Computed values

[r²SCAN+D3(BJ)] Ag₂H₆N₂IBr [Pm] (remark: doubtful: it includes the strain energy of another functional's geometry): excess enthalpy over a mechanical mixture of P21/m AgH₃NBr and P21/m AgH₃NI = 3.811 meV atom⁻¹